First-principles data

monoclinic aluminum niobate in C2/m by r²SCAN -> unit cell volume 281.8 Å³, number of formula units Z 4, volume per atom 11.74 Å³